{"formula": "Hf5Al2C3", "sg": "R-3m", "xc": "DFT (r2SCAN)", "thermal pressure coefficient along the a axis at 300 K [MPa/K]": 3.1, "thermal pressure coefficient along the b axis at 300 K [MPa/K]": 3.1, "compressive thermal stress along c per unit temperature rise in a fixed cell at 300 K [MPa/K]": 3.0}